Computed values

Formula & Space group & System & experimental value & Method & Strong-absorption edge at α = 10 × 10⁴ cm⁻¹ [eV] & Spectral reflectance at 589 nm [%] & Refractive index at 589 nm & Extinction coefficient κ (λ = 589 nm) & Refractive index at 193 nm & Extinction coefficient κ (λ = 193 nm) \\
\hline
LuAlO$_3$ & No. 160 & on the lattice of BiAlO3 & unstrained LuAlO3 (Pnma): refractive index = 1.94 (single crystal, at 365 nm, Ce-activated) & rSCAN & 5.680 & 11.59 & 2.033 & 0.000 & 2.788 & 0.771 \\
Mg$_2$AlBiO$_6$ & No. 146 & - & - & DFT-PBEsol & 2.348 & 21.46 & 2.690 & 0.289 & 2.478 & 0.300 \\
CeNiGe & No. 194 & - & - & MN12-SX & 0.514 & 58.54 & 3.184 & 3.635 & 1.867 & 2.196 \\
Y2ScInN4 & I-4m2 & - & - & AM05 & 1.730 & 33.33 & 3.603 & 0.655 & 2.111 & 1.774 \\